DFT results

* tetragonal BaZrO3 in I4/mcm, #140: SevenNet-l3i5+D3(BJ) (machine-learned potential) unit-cell volume (Z = 4) 302.6 Å³, volume per atom 15.13 Å³
* AlB2-type ScB2 in P6/mmm, #191: PBEsol unit cell volume 29.49 Å³, number of atoms in the cell 3